Computed values

We ran r²SCAN on MgS14Sc6Si2 (space group P3) and found that its computed energy band gap is 2.13 eV.
When B4Rh15Y5 (space group P4/mmm) is calculated with r²SCAN, the Bader partial charge averaged over Y sites is 1.74 e, the Bader partial charge averaged over Rh sites is -0.57 e and the Bader partial charge averaged over B sites is -0.04 e.
When Bi2PuRb3S6 (space group C2/m) is calculated with r2SCAN+rVV10, the Bader partial charge averaged over Rb sites is 0.80 e, the Bader partial charge averaged over Bi sites is 1.38 e, the Bader partial charge averaged over Pu sites is 1.83 e and the Bader partial charge averaged over S sites is -1.16 e.
When GeLaRbSe4 (space group P21) is calculated with r2SCAN+rVV10, the occupation n_4p per Rb atom is 6.0, the Rb 4p-band center vs. VBM (occupied states) is -10.45 eV, the occupation n_5d per La atom is 1.7, the occupation n_4f per La atom is 0.2, the La 4f-band center vs. VBM (occupied states) is -1.08 eV and the occupation n_4s per Ge atom is 1.2.
When Ta5VW6 (space group Immm) is calculated with r²SCAN, the ħω_p is 6.86 eV, the RMS Fermi velocity is 6.07 ×10⁵ m/s, the electrical resistivity times electron MFP is 7.29 ×10⁻¹⁶ Ω m², the lowest free-carrier plasma energy is 6.27 eV, the highest plasma frequency ωp in any direction is 7.67 eV and the best-axis ρλ is 6.01 ×10⁻¹⁶ Ω m².
We ran r2SCAN+rVV10 on bilayer TaS2Cl2 and found that its normal stiffness is 47.1 GPa/nm, its interlayer shear force constant per unit area is 12.1 GPa/nm and its van der Waals gap (nucleus to nucleus) is 2.18 Å.
We ran r2SCAN shifted to the HSE06 gap on Li3ScSe3 (space group R-3) and found that its photon energy hν at the 1 per micron onset of direct absorption is 3.24 eV, its computed energy difference ΔE (absorption onset minus band gap) is 0.38 eV, its photon energy hν at the 10 per micron onset of direct absorption is 3.54 eV, its optical absorption coefficient for vertical transitions at a wavelength of 589 nm is 0.00 per μm and its limiting efficiency of a 0.5-micrometre-thick solar cell based on the direct absorption spectrum is 2.3 %.
When Rb3NbS4 (space group Pnma) is calculated with r2SCAN+rVV10, the second-order elastic constant C44 is 8.5 GPa, the second-order elastic constant C55 is 8.7 GPa and the second-order elastic constant C66 is 8.9 GPa.